First-principles data

- ZnSiAs<sub>2</sub>(110)/CuBr(110): HSE (remark: this method missed its lab check) barrier height for holes going from ZnSiAs<sub>2</sub> to CuBr 0.36 eV, barrier height for electrons going from CuBr to ZnSiAs<sub>2</sub> -0.13 eV
- La4Ni4Bi3Sb5 (P-4m2): r2SCAN+rVV10 La 5d partial density of states at the Fermi level per eV per La atom 0.56, La 4f partial density of states at the Fermi level per eV per La atom 0.10, Ni 3d partial density of states at the Fermi level per eV per Ni atom 0.93, Bi 6s partial density of states at the Fermi level per eV per Bi atom 0.035, Bi 6p partial density of states at the Fermi level per eV per Bi atom 0.35, Sb 5s partial density of states at the Fermi level per eV per Sb atom 0.017
- AsFRa (Cmcm): r2SCAN+rVV10 electron occupation of the 4s subshell per arsenic atom 1.8, centroid of the occupied As 4s PDOS (E<sub>F</sub> = 0) -10.47 eV, electron occupation of the 4p subshell per arsenic atom 3.8, centroid of the occupied As 4p PDOS (E<sub>F</sub> = 0) -2.38 eV, electron occupation of the 2p subshell per fluorine atom 5.8, centroid of the occupied F 2p PDOS (E<sub>F</sub> = 0) -5.49 eV
- RuAl(100)/CrO<sub>2</sub>(110) junction, fit 4: r2SCAN+rVV10 work of separation W<sub>sep</sub> 3.91 J/m², shortest interfacial contact distance 2.06 Å, contact potential difference V<sub>CPD</sub> -1.69 eV
- Mg<sub>3</sub>Zn<sub>7</sub>Al<sub>2</sub> intermetallic (R-3m): r²SCAN reflectance at a wavelength of 450 nm 79 %, reflectance at a wavelength of 550 nm 77 %, reflectance at a wavelength of 633 nm 78 %, reflectance at a wavelength of 650 nm 79 %
- Nb<sub>4</sub>W<sub>3</sub>Cr intermetallic (P4/mmm): r²SCAN electronic DOS at the Fermi energy 0.72 per eV per atom
- AsBaO<sub>6</sub>Sb (P312), temp. 300 K: r²SCAN lattice contribution to the thermal conductivity along a within one grain of size 100 nm 7.1 W m-1 K-1, lattice contribution to the thermal conductivity along b within one grain of size 100 nm 7.1 W m-1 K-1, κ<sub>L</sub> ∥ c (within one 100 nm grain) 2.9 W m-1 K-1
- Zr10GaSb6 (P-31m): r²SCAN DOS(E<sub>F</sub>) (with SOC) 0.50 per eV per atom
- CsAg2RhF6 (R-3), +0.8% uniaxial strain along [11-20]: r²SCAN lowest ω<sub>opt</sub>(Γ) (< 0 if imaginary) 40.92 cm-1, average high-frequency dielectric constant 2.906, isotropically averaged refractive index n(λ → ∞) 1.705
- InTi4Te8 (R-3m): r²SCAN energy width of the spin-wave spectrum 64 meV
- LiSrGdSe<sub>3</sub> (lithium strontium gadolinium selenide) (C2/m), 155Gd Mössbauer resonance: r2SCAN+rVV10 Gd IS (vs. SmPd<sub>3</sub> source) 0.51 mm/s, quadrupole coupling eQV_zz at the Gd site -0.54 mm/s, V<sub>zz</sub>(Gd) -1.23 ×10²¹ V/m², η of the EFG at Gd 0.60
- wurtzite AgBr: r²SCAN theoretical density 5.12 g cm⁻³, crystal binding energy relative to isolated atoms 2.53 eV per atom; vs lab value: AgBr (Fm-3m): density = 6.48 g/cm³ (298 K), cohesive energy = 2.55 eV per atom